DFT results

TaAu3Po4 (P-43m) by r2SCAN+rVV10 → density of states effective mass for electrons 0.18 m0, N_C (300 K) 2e+18 per cm³, energy separation to the next conduction band 0.80 eV, hole effective mass 0.42 m0, density of states effective mass of holes 0.79 m0, N_V (300 K) 1.8e+19 per cm³